SnSr2 in Pnma / r2SCAN / ωLO,max 148 cm⁻¹
NaSiBO4 in P63 / r2SCAN / ωLO,max 1178 cm⁻¹
K3BAs2 in C2/c / r2SCAN and r2SCAN+rVV10 / ωLO,max 1029 cm⁻¹
RbSn2P3O12 in R-3 / r2SCAN / ωLO,max 1223 cm⁻¹